Formula & Symmetry & Method & Cell volume V (Z = 4) [Å³] \\
\hline
PbHfTi$_{2}$O$_{8}$ & C2/c & r2SCAN+rVV10 & 535.7 \\